DFT results

With r2SCAN, we obtain for Pt2InGa (P4/mmm) a minimum optical phonon frequency ω_min at the Γ point (imaginary modes negative) of 37.67 1/cm. Calculations on Zn3S2Te (Imm2) with PBEsol yield a minimum optical phonon frequency ω_min at the Γ point (imaginary modes negative) of 64.09 1/cm. With PBEsol, we obtain for CdHg3Te4 (R3m) a minimum optical phonon frequency ω_min at the Γ point (imaginary modes negative) of 18.25 1/cm. With LDA, we obtain for ZnSnSb2 (I-42d) (+2.4% biaxial strain in the (001) plane) a minimum optical phonon frequency ω_min at the Γ point (imaginary modes negative) of 49.25 1/cm.